Ga2Zn2Cu7 in Imm2, #44
functional: r²SCAN
electrons per atom (filled shells, Cu 3d): 9.8
band centre from the Fermi level (filled shells, Cu 3d): -3.36 eV
electrons per atom (filled shells, Zn 3d): 10
band centre from the Fermi level (filled shells, Zn 3d): -7.76 eV
electrons per atom (filled shells, Ga 4s): 1.4
band centre from the Fermi level (filled shells, Ga 4s): -7.28 eV